Calculated properties

| Formula | Space group | System | Functional | Four-phonon contribution to the total scattering rate of heat-carrying phonons at 300 K (BTE, r2SCAN) [%] | Mean free path above which phonons carry half of the heat at 300 K (Boltzmann transport, r²SCAN) [nm] |
|---|---|---|---|---|---|
| Co₂UO₆ | #162 | temperature: 300 | r²SCAN | 2 | 82.8 |
| Cs₃Rb₂ThP₃ | #12 | temperature: 300 | r²SCAN+rVV10 | 22 | 1.9 |